Calculated properties

Crystal; Symmetry; Functional; Remark; Result
monoclinic NbO2 (niobium dioxide); P21/c, No. 14; r²SCAN; -; net moment per formula unit 0.00 μB
tetragonal Pb2RuSnO6; I4/m, No. 87; GGA-PBE; another spin order may be lower; net moment 2.03 μB/formula unit